[r2SCAN] BaCaZn2Sn2 (space group P-3m1): volume of the unit cell = 167.7 Å³, number of formula units Z = 1
[SevenNet-l3i5 (machine-learned potential)] LuLaO3 (space group P3m1, No. 156): conventional cell volume (Z = 1) = 73.70 Å³
[PBE] hcp Ir (space group P63/mmc): unit cell volume = 29.18 Å³, number of atoms in the cell = 2, volume per atom = 14.59 Å³
[MEAM (force field)] Mn2Ni2Co (space group Cm): cell volume V (10 atoms) = 115.2 Å³